Formula, Space group, Method, Result
KRh2P2, I4/mmm, WC, unit cell volume (Z = 2) 194.4 Å³
monoclinic Sn2GePb5, "Pm, No. 6", PBEsol, unit cell volume (Z = 1) 297.5 Å³; volume per atom 37.19 Å³
BaSi, Cmcm, PBEsol, unit cell volume (8 atoms) 240.3 Å³
tetragonal Pt5HgAs, "P4/mmm, No. 123", r2SCAN, unit cell volume (7 atoms) 115.9 Å³